- hafnia (No. 18): DFT (PBEsol) unit cell volume 127.4 Å³, number of formula units Z 4